Calculated properties

Crystal  Space group  Method  Result
Sb2Te3  R-3m  PET-OMat-S+D3(BJ) (machine-learned potential)  unit-cell volume (hexagonal axes, 15 atoms) 479.0 Å³
potassium chromium oxide (K2CrO3)  Cmc21, no. 36  DFT-r2SCAN  unit cell volume (24 atoms) 435.4 Å³